1. Hf$_{2}$V$_{2}$C$_{3}$ (space group C2/m), (001)-oriented surface, 5.0 Å thin film: PBEsol+DMFT electronic specific-heat coefficient γ 18.228 mJ/(mol K²)
2. FeBrF3 (space group P21): r2SCAN+U+rVV10 ΔE$_{hull}$ 180 meV per atom, total density of states (TDOS) at E$_{F}$ 0.15 per eV per atom, unrenormalised electronic heat capacity coefficient 1.75 mJ/(mol K²), mass density 3.85 g/cm3
3. Sc(Se2O6)(SeO3) (space group Cc): r2SCAN ΔE$_{hull}$ 86 meV per atom, cohesive energy per atom 4.10 eV atom⁻¹, total density of states (TDOS) at E$_{F}$ 0.03 per eV per atom, unrenormalised electronic heat capacity coefficient 0.9 mJ/(mol K²), mass density 3.64 g/cm3
4. Mg$_{2}$Pd$_{5}$Zn$_{5}$ (space group C2/m): r2SCAN ΔE$_{hull}$ 73 meV per atom, cohesive energy per atom 3.11 eV atom⁻¹, total density of states (TDOS) at E$_{F}$ 0.27 per eV per atom, unrenormalised electronic heat capacity coefficient 7.8 mJ/(mol K²), mass density 8.50 g/cm3
5. SrCoNi$_{2}$ (space group R$\bar{3}$m): PBEsol+DMFT electronic specific-heat coefficient γ 147.72 mJ/(mol K²)
6. ZrTiN$_{2}$ (space group Pmmn): PBEsol wavenumber of the lowest-lying optical phonon at the Brillouin zone centre (negative if imaginary) 164.8 1/cm, linear CTE α$_{avg}$ (300 K) 6.761 10⁻⁶/K, Grüneisen constant γ at room temperature 1.845, isobaric heat capacity C$_{p}$ at room temperature 78.32 J/(mol K), entropy (298.15 K) 70.00 J/(mol K)
7. NbRuRhCu (space group Pmmm), with the lattice vectors of NbRuNiCu: PBEsol+DMFT electronic specific-heat coefficient γ 11.984 mJ/(mol K²)
8. NdCoSi$_{2}$ (space group Cmcm): r2SCAN ΔE$_{hull}$ 0.0 meV per atom, total density of states (TDOS) at E$_{F}$ 0.47 per eV per atom, unrenormalised electronic heat capacity coefficient 4.40 mJ/(mol K²), mass density 6.29 g/cm3
9. Co$_{5}$CuAl$_{4}$ (space group P4/mmm), with the lattice vectors of Ir$_{5}$CuAl$_{4}$: PBEsol+DMFT electronic specific-heat coefficient γ 28.26 mJ/(mol K²)
10. ReAl6 (space group Cmcm): r2SCAN ΔE$_{hull}$ 15 meV per atom, cohesive energy per atom 4.37 eV atom⁻¹, total density of states (TDOS) at E$_{F}$ 0.20 per eV per atom, unrenormalised electronic heat capacity coefficient 3.29 mJ/(mol K²), mass density 5.15 g/cm3, ΔE$_{f}$ with SOC -0.200 eV atom⁻¹ [experimental value: density = 5.1 g/cm³ (X-ray)]
11. Cu$_{2}$GeS$_{3}$ (copper germanium sulfide) (space group Imm2): PBEsol wavenumber of the lowest-lying optical phonon at the Brillouin zone centre (negative if imaginary) 66.79 1/cm, linear CTE α$_{avg}$ (300 K) 8.770 10⁻⁶/K, Grüneisen constant γ at room temperature 1.071, isobaric heat capacity C$_{p}$ at room temperature 136.98 J/(mol K), entropy (298.15 K) 183.96 J/(mol K) [experimental value: Cu2GeS3 (Cc): standard entropy = 189 J/(mol K) (298 K, EMF); Cu2GeS3 (cubic, F-43m): linear thermal expansion coefficient = 7.2 10⁻⁶/K (300 K, high-temperature allotrope); Cu2GeS3 (high-temperature, F-43m): heat capacity = 151 J/(mol K) (300 K)]
12. Nb2PtGa (space group P21/m): r2SCAN ΔE$_{hull}$ 80 meV per atom, cohesive energy per atom 5.87 eV atom⁻¹, total density of states (TDOS) at E$_{F}$ 0.59 per eV per atom, unrenormalised electronic heat capacity coefficient 5.52 mJ/(mol K²), mass density 11.49 g/cm3, ΔE$_{f}$ with SOC -0.520 eV atom⁻¹
13. Pd20Sb7 with Zn on 2 of 20 Pd sites and Bi on 2 of 7 Sb sites: r2SCAN (remark: it fails the test of stability) volume change relative to the constituent elements -13.96 %, formation energy (E$_{form}$) -0.3961 eV/atom, energy with respect to the most stable combination of other phases 0.0576 eV/atom
14. 1T-TiTe2 (space group P-3m1), +4.5% shear strain between [1-100] and [11-20]: PBEsol+DMFT electronic specific-heat coefficient γ 3.792 mJ/(mol K²)
15. CaSiP$_{2}$ (space group P4$_{1}$2$_{1}$2): a learned potential, harmonic, at constant volume, without any electrons' part, on a structure that the potential relaxed and DFT didn't harmonic heat capacity at 298 K by a learned potential 85.2 J/(mol K)
16. Rh$_{3}$Ni (space group R$\bar{3}$m), with the lattice vectors of Co$_{3}$Ni: PBEsol+DMFT electronic specific-heat coefficient γ 16.336 mJ/(mol K²)
17. CuAuS (space group Cmcm): r2SCAN vib. entropy (50 K) 24.9 J/(mol K), vib. entropy (100 K) 51.9 J/(mol K), vib. entropy (200 K) 90.6 J/(mol K), vib. entropy (298 K) 117.0 J/(mol K), vib. entropy (600 K) 166.8 J/(mol K), vib. entropy (1000 K) 204.6 J/(mol K)
18. RbZr$_{2}$(PO$_{4}$)$_{3}$ (rubidium zirconium phosphate) (space group R$\bar{3}$c): r2SCAN vib. entropy (50 K) 36 J/(mol K), vib. entropy (100 K) 104 J/(mol K), vib. entropy (200 K) 234 J/(mol K), vib. entropy (298 K) 342 J/(mol K), vib. entropy (600 K) 587 J/(mol K), vib. entropy (1000 K) 796 J/(mol K)
19. V$_{5}$W$_{2}$Fe (space group I4/mmm): r2SCAN ΔE$_{hull}$ 37 meV per atom, cohesive energy per atom 5.54 eV atom⁻¹, total density of states (TDOS) at E$_{F}$ 0.71 per eV per atom, unrenormalised electronic heat capacity coefficient 13.28 mJ/(mol K²), mass density 10.26 g/cm3, ΔE$_{f}$ with SOC -0.041 eV atom⁻¹
20. Al$_{2}$WO$_{6}$ (space group P4$_{2}$/mnm): r2SCAN C$_{V}$ at 50 K 10.8 J/(mol K), C$_{V}$ at 100 K 40.5 J/(mol K), C$_{V}$ at 200 K 108.9 J/(mol K), C$_{V}$ at 298 K 152.1 J/(mol K), C$_{V}$ at 600 K 200.7 J/(mol K), C$_{V}$ at 1000 K 215.1 J/(mol K)
21. TaNbNi$_{2}$B$_{2}$ (space group Amm2): r2SCAN ΔE$_{hull}$ 29 meV per atom, cohesive energy per atom 6.63 eV atom⁻¹, total density of states (TDOS) at E$_{F}$ 0.37 per eV per atom, unrenormalised electronic heat capacity coefficient 5.22 mJ/(mol K²), mass density 10.36 g/cm3, ΔE$_{f}$ with SOC -0.618 eV atom⁻¹
22. IrGe4 (space group P3121): r2SCAN ΔE$_{hull}$ 38 meV per atom, cohesive energy per atom 4.65 eV atom⁻¹, total density of states (TDOS) at E$_{F}$ 0.23 per eV per atom, unrenormalised electronic heat capacity coefficient 2.70 mJ/(mol K²), mass density 9.16 g/cm3, ΔE$_{f}$ with SOC -0.114 eV atom⁻¹
23. PdPtSn$_{4}$ (space group P4/mmm): PBEsol+DMFT electronic specific-heat coefficient γ 5.004 mJ/(mol K²)
24. Zr5Sb3As (space group P63/mcm): r2SCAN vib. entropy (50 K) 30.6 J/(mol K), vib. entropy (100 K) 109.8 J/(mol K), vib. entropy (200 K) 235.8 J/(mol K), vib. entropy (298 K) 319.5 J/(mol K), vib. entropy (600 K) 472.5 J/(mol K), vib. entropy (1000 K) 586.8 J/(mol K)
25. Ta2TiSi3C6 (space group P3m1), +3.6% shear strain between [0001] and [11-20]: PBEsol+DMFT electronic specific-heat coefficient γ 13.94 mJ/(mol K²)
26. Sc$_{2}$MoAl$_{3}$ (space group R$\bar{3}$m): PBEsol+DMFT electronic specific-heat coefficient γ 13.212 mJ/(mol K²)
27. Y$_{2}$Ni$_{7}$Al$_{12}$ (space group P$\bar{6}$): r2SCAN ΔE$_{hull}$ 45 meV per atom, cohesive energy per atom 4.60 eV atom⁻¹, total density of states (TDOS) at E$_{F}$ 0.26 per eV per atom, unrenormalised electronic heat capacity coefficient 13.0 mJ/(mol K²), mass density 4.90 g/cm3
28. Zr$_{2}$Ir$_{2}$In (space group P4/mbm): r2SCAN ΔE$_{hull}$ 13 meV per atom, cohesive energy per atom 6.42 eV atom⁻¹, total density of states (TDOS) at E$_{F}$ 0.51 per eV per atom, unrenormalised electronic heat capacity coefficient 6.05 mJ/(mol K²), mass density 11.94 g/cm3, ΔE$_{f}$ with SOC -0.805 eV atom⁻¹
29. SrMn$_{2}$C$_{2}$ (space group I4/mmm), (100)-oriented surface, 3.5 Å thin film: PBEsol+DMFT electronic specific-heat coefficient γ 67.10 mJ/(mol K²)
30. HfZr$_{3}$Bi$_{2}$ (space group Cmmm): r2SCAN ΔE$_{hull}$ 84 meV per atom, cohesive energy per atom 4.96 eV atom⁻¹, total density of states (TDOS) at E$_{F}$ 0.70 per eV per atom, unrenormalised electronic heat capacity coefficient 9.84 mJ/(mol K²), mass density 10.4 g/cm3, ΔE$_{f}$ with SOC -0.260 eV atom⁻¹
31. Pb$_{2}$InGaTe$_{5}$ (space group Pna2$_{1}$): PET-MAD, harmonic, at constant volume, on a structure that the potential relaxed and DFT didn't harmonic heat capacity at 298 K by a learned potential 219.6 J/(mol K)
32. CsCoCl$_{3}$·2H$_{2}$O (space group Pcca): r2SCAN+U C$_{V}$ at 50 K 62 J/(mol K), C$_{V}$ at 100 K 117 J/(mol K), C$_{V}$ at 200 K 165 J/(mol K), C$_{V}$ at 298 K 188 J/(mol K), C$_{V}$ at 600 K 219 J/(mol K), C$_{V}$ at 1000 K 236 J/(mol K)